formula, symmetry, theory, remark, mixing enthalpy with respect to P-4m2 Ti2FeIr2PdZn2 and P-4m2 Ti2FeIr2PdGa2 [meV per atom]
GaZn3Pd2Ir4Fe2Ti4, "Fmm2, #42", HISS, doubtful: it includes the strain energy of another functional's geometry, -20.55